DFT results

formula & symmetry & method & remark & result \\
\hline
orthorhombic Cs₂NbTe₃ & Cmcm, orthorhombic & r2SCAN+rVV10 & - & conventional cell volume 1025 Å³; number of atoms in the cell 24 \\
CoCO3 & R-3c & PBEsol & not the ground state & volume of the conventional unit cell (hexagonal axes, 30 atoms) 268.6 Å³ \\
Ta2AsP & Pc & PBE & - & unit cell volume (8 atoms) 134.0 Å³ \\
tetragonal Lu₆Cu₂ZnAg₃ & I4mm, tetragonal & HSE06 & - & conventional cell volume (24 atoms) 521.5 Å³; volume per atom 21.73 Å³ \\